Within DFT (r2SCAN), tetragonal InGa2AlAs4 (No. 111) is found to have a cell volume of 193.0 Å³ and a number of formula units Z of 1.
Within DFT-PBEsol, rhombohedral AlB4As5 (No. 160) is found to have a cell volume (hexagonal axes, Z = 3) of 457.2 Å³ and a volume per atom of 15.24 Å³.
orthorhombic AuPd4NiSn2 (No. 38) was studied in SevenNet-0 (machine-learned potential), where its cell volume equals 263.8 Å³, its number of formula units Z equals 2 and its volume per atom equals 16.49 Å³.
Within DFT (r2SCAN), AgBiCuO4 (Imma) is found to have a cell volume of 382.5 Å³ and a number of formula units Z of 4.
Within DFT (r2SCAN), orthorhombic Cd2BeO3 (No. 36) is found to have a cell volume of 289.2 Å³, a number of formula units Z of 4 and a volume per atom of 12.05 Å³.
MnPtNi4 (Cmmm) was studied in DFT-PBEsol, where its cell volume equals 138.7 Å³ and its number of formula units Z equals 2.
orthorhombic CoFeO(PO4) (No. 62) was studied in r²SCAN+U, where its cell volume (Z = 4) equals 351.0 Å³.
Within DFT (r2SCAN), CuTa3O8 (C2/c) is found to have a cell volume of 558.7 Å³ and a number of formula units Z of 4.
Within r²SCAN+D3(BJ)-ATM, Ag2PS4 (I-42m) is found to have a cell volume of 320.3 Å³, a number of formula units Z of 2 and a volume per atom of 22.88 Å³.
Within r²SCAN+rVV10, cubic Ce3Pt3Bi4 (No. 220) is found to have a cell volume (40 atoms) of 1008 Å³ and a volume per atom of 25.21 Å³.
tetragonal ZrFeIn5 (No. 123) was studied in DFT (r2SCAN), where its cell volume equals 150.2 Å³ and its number of formula units Z equals 1.
triclinic C9H12N4O (No. 2) was studied in r²SCAN+rVV10, where its cell volume equals 444.1 Å³ and its number of atoms in the cell equals 52.
Within WC, SiTe2 (I4/mcm) is found to have a cell volume (12 atoms) of 300.1 Å³ and a volume per atom of 25.01 Å³.
Within r²SCAN+rVV10, monoclinic MnWSiS6 (No. 7) is found to have a cell volume of 828.0 Å³, a number of formula units Z of 4 and a volume per atom of 23.00 Å³.
Nb4Pd3Pt9 (Cm) was studied in DFT-PBEsol, where its cell volume equals 488.3 Å³ and its number of atoms in the cell equals 32.
Within DFT (r2SCAN), monoclinic MgGeSbAsO8 (No. 8) is found to have a cell volume (24 atoms) of 283.9 Å³.